Simulation summary

HfCu2P2 in P-3m1, CB electrons; r²SCAN + spin-orbit coupling (remark: The undoped crystal's own electrons and holes change the coefficient by 10 μV/K or more up to 10²¹ per cm³ at 300 K, up to 10²¹ at 600 K and up to 10²¹ at 900 K, and the second set's often at heavier doping and lower temperature too. Those values hang on the overlap, and on giving electrons and holes the same relaxation time. r2SCAN can close a real gap); Seebeck coefficient at 900 K (doping 1e+18 per cm³) -4 μV/K; Seebeck coefficient at 900 K (doping 1e+19 per cm³) -4 μV/K; Seebeck coefficient at 900 K (doping 1e+20 per cm³) -5 μV/K; Seebeck coefficient at 900 K (doping 1e+21 per cm³) -15 μV/K
Zr2RhPt5 in Pbam; r²SCAN; resistivity times mean free path along worst axis 21.2 ×10⁻¹⁶ Ω m²
Na2SnSi2O7 in P-1; r²SCAN; energy above hull 0.0 meV/atom; cohesive energy 5.41 eV/atom; density 3.87 g/cm³; formation energy with spin-orbit coupling -2.523 eV/atom
amorphous GeSiAsTe (atomic ratio Ge:Si:As:Te = 11:11:30:48); r²SCAN+rVV10 (remark: a learned potential made the glass); electronic dielectric constant 12.6; static dielectric constant 17.6
BiBrTe/SnS2 vdW heterojunction; HSE06 with r²SCAN's spin-orbit shift; computed lower sheet's gap 2.46 eV
BaAg2GeSe3S in Cm; r²SCAN+rVV10; energy above hull 8 meV/atom; cohesive energy 3.83 eV/atom; density 5.65 g/cm³
LuDyO4 in Cm; PBEsol+SOC; density of states within about 0.2 eV of the Fermi level 1.179 states/eV per atom; largest spin moment on one atom 4.751 μB; largest orbital moment on one atom, in size 2.516 μB
Hf2Au in I4/mmm; r²SCAN; electron phonon coupling lambda 0.27; three lowest branches share of lambda 72 %; superconducting temperature 0.00 K; superconducting temperature anisotropic 0.00 K; Sommerfeld coefficient with phonon enhancement 2.4 mJ/(K² mol of formula units); states of both spins at Fermi level 0.27 per eV per atom
Y3Ni4Cu2 in C2/m; r²SCAN; resistivity times mean free path along worst axis 29.1 ×10⁻¹⁶ Ω m²
Mg3Pt4In in I4/mmm; r²SCAN; states at Fermi level with spin-orbit coupling 0.20 per eV per atom
In2S3 in C2/m; r²SCAN; energy above hull 32 meV/atom; cohesive energy 3.47 eV/atom; density 4.66 g/cm³ [experiment: In2S3 (I41/amd): cohesive energy 3.45 eV per atom (heats of formation); In2S3 (β, I41/amd): density 4.61 g/cm³]
Ni3IrAs4Se4 in P1; r²SCAN; shear modulus 66 GPa; Young's modulus 164 GPa